First-principles data

| compound | symmetry | system | method | remark | result |
|---|---|---|---|---|---|
| CoFCl | P2_1/m | - | HISS | - | magnetic moment 1.00 μB per atom |
| a-Si0.57H0.43 (density 1.769 g/cm³) | - | - | r2SCAN | a learned potential made the glass | static dielectric constant 8.147 |
| ZnCrTeO6 | P-31c | - | r2SCAN | - | energy above hull 62 meV/atom; cohesive energy 4.22 eV/atom; density 5.82 g/cm³; formation energy with spin-orbit coupling -1.510 eV/atom |
| CsLiCdBr4 | P21/m | - | r2SCAN+rVV10 | - | volume 32.1 Å³ per atom |
| C12H18N2S4 | P21/c | - | HSE06 | - | calculated least direct gap 4.93 eV; calculated band gap with spin-orbit coupling 4.88 eV |
| uranium iron phosphide UFe4P12 | Im-3 | (310) slab, top layer P, then 2 P and 2 P and, on the other side, top layer P, then 2 Fe | r2SCAN | - | mean surface energy 1.72 J/m²; mean tensile surface stress averaged over directions 0.6 N/m |
| gallium aluminum fluoride GaAlF6 | R-3 | Si_Ga | r2SCAN with HSE06 band edges | further charges may be stable | zero phonon line (hole capture at charge 0) 7.27 eV; relaxation energy (hole capture at charge 0) 2.30 eV; mean phonon energy (hole capture at charge 0) 64 meV; lower bound on the Huang Rhys factor (hole capture at charge 0) 36.0; classical barrier to nonradiative capture (hole capture at charge 0) 2.69 eV; emission peak if radiative (hole capture at charge 0) 4.97 eV |
| scandium nickel copper silicide ScNiCuSi2 | I-4m2 | (001) slab, top layer half a layer of Sc, then Si | r2SCAN | - | mean surface energy 2.00 J/m²; mean tensile surface stress averaged over directions 0.6 N/m |
| KBPO4F | Cc | p-type conduction | HSE06+SOC | The holes are so heavy that they may hop rather than move in bands, which the calculation assumes | Seebeck coefficient at 600 K (doping 1e+18 per cm³) 863 μV/K; Seebeck coefficient at 600 K (doping 1e+19 per cm³) 664 μV/K; Seebeck coefficient at 600 K (doping 1e+20 per cm³) 466 μV/K; Seebeck coefficient at 600 K (doping 1e+21 per cm³) 266 μV/K |
| indium aluminum chloride InAlCl4 | Pnma | - | HSE06 | - | calculated least direct gap 4.97 eV; calculated band gap with spin-orbit coupling 4.88 eV |
| Tl4I3F | Immm | - | r2SCAN+rVV10 shifted to the HSE06 gap | - | calculated onset above band gap 0.21 eV; onset of direct absorption at 10 per μm 3.43 eV; direct absorption at 589 nm 0.00 per μm; efficiency of an ideal solar cell 0.5 μm thick by direct absorption 13.3 % |
| LiLaRhSb | F-43m | - | r2SCAN | - | density 7.683 g/cm³; mean distance to the nearest neighbour 2.963 Å; lattice constant a 6.842 Å; mean distance from the La site to its 8 nearest neighbours 2.963 Å |
| calcium lead copper fluoride CaPbCu2F8 | I-4 | - | r2SCAN+U | - | sizes of spin moments (with spin-orbit coupling, Cu) 0.79 μB |
| RbNa2BO3 | Pmmn | Rb vacancy | r2SCAN with HSE06 band edges | further charges may be stable | unpaired electrons (charge 0) 1; unpaired electrons (charge -1) 0.00 |
| thallium mercury chloride Tl2HgCl4 | Pbam | - | r2SCAN+rVV10 | - | distance to the next valence band 0.16 eV |
| As2Te2Se | R-3m | electrons as charge carriers | HSE06+SOC | - | Seebeck coefficient at 300 K (doping 1e+18 per cm³) -248 μV/K; Seebeck coefficient at 300 K (doping 1e+19 per cm³) -120 μV/K; Seebeck coefficient at 300 K (doping 1e+20 per cm³) -76 μV/K; Seebeck coefficient at 300 K (doping 1e+21 per cm³) -51 μV/K |
| copper hafnium sulfide Cu4HfS4 | I-42m | - | r2SCAN | signs depend on the cell's orientation | ions' part of the Pockels coefficient (r41) -0.79 pm/V; ions' part of the Pockels coefficient (r63) -0.89 pm/V |
| strontium iron gold phosphide SrFeAuP | P4/nmm | - | r2SCAN | - | largest spin moment within a sphere 2.51 μB |
| ScTa5Ru6 | Cmmm | - | r2SCAN | - | nearest neighbours (Ta–Ru) 2.72 Å; nearest neighbours (Sc–Ru) 2.74 Å |
| SrZn3Al2 | P6/mmm | - | r2SCAN | - | states at the Fermi level per eV per atom of its element (Sr 4d) 0.42; states at the Fermi level per eV per atom of its element (Zn 3d) 0.011; states at the Fermi level per eV per atom of its element (Al 3p) 0.26 |
| SrCaCu4O4 | I-4m2 | +6.75% shear strain between [100] and [001] | r2SCAN | doubtful: the cells may differ in a second way, such as a distortion that only some of them made, so their differences needn't come from the stated change | electron effective mass 0.34 electron masses |
| olivine-type cadmium orthogermanate | - | - | Boltzmann equation in r2SCAN | - | share of the lattice thermal conductivity that is tunnelling between modes at 300 K by the Boltzmann equation in r2SCAN 9.44 %; ratio of the best direction's lattice thermal conductivity to the worst's at 300 K by the Boltzmann equation in r2SCAN 1.97; lattice thermal conductivity in r2SCAN at 300 K in the worst direction 2.44 W/(m K); mean width of the phonons, as a share of their frequency, at 300 K by the Boltzmann equation in r2SCAN 3.29 %; mean lattice thermal conductivity at 300 K by the Boltzmann equation in r2SCAN 3.79 W/(m K) |
| Al5GaP2As4 | C2 | - | MGGAC | - | density of states within about 0.4 eV of the Fermi level 0.309 states/eV per atom |
| Sr3SbP | Pnma | - | r2SCAN+rVV10 and r2SCAN | - | mean longitudinal polar phonon 18 meV |
| intermetallic Fe2RhPd | P4/mmm | - | r2SCAN+SOC | - | magnetic anisotropy energy -0.042 meV per magnetic atom; spin magnetisation 1.70 T |
| ytterbium rhodium antimonide Yb4Rh7Sb6 | Im-3m | Au_Rh (6-fold site), 1 in every 14 substituted | HSEsol | - | density of states within about 0.4 eV of the Fermi level 0.533 states/eV per atom |
| intermetallic Hf4CuGa | P4/mcc | - | r2SCAN | - | mean Bader charge (Hf) 0.76 e; mean Bader charge (Cu) -1.49 e; mean Bader charge (Ga) -1.53 e |
| Kr (krypton) | Fm-3m | pressure: 2 GPa | HSE06+BSE | - | median energy of the optical transitions 10.86 eV |
| Sb16Se21S3 | P-1 | - | r2SCAN+SOC | The undoped crystal's own electrons and holes change the coefficient by 10 μV/K or more up to 10¹⁸ per cm³ at 900 K, and the second set's often at heavier doping and lower temperature too. Those values hang on the gap, and on giving electrons and holes the same relaxation time. r2SCAN usually makes a gap too narrow | undoped Seebeck coefficient (600 K) -542 μV/K; undoped Seebeck coefficient (900 K) -412 μV/K |
| intermetallic ZrNiPt2 | I4/mmm | - | r2SCAN | - | reflectance (450 nm) 55 %; reflectance (550 nm) 50 %; reflectance (633 nm) 48 %; reflectance (650 nm) 48 % |
| hafnium nickel silicide HfNiSi2 | P4/nmm | (100) slab, t_film = 11.0 Å | PBEsol | - | density of states within about 0.2 eV of the Fermi level 0.560 states/eV per atom |
| tetragonal MoSi2 (001)/cubic AlSb (110) | - | - | r2SCAN+rVV10 | - | shortest distance across 2.46 Å; interface dipole -0.09 eV |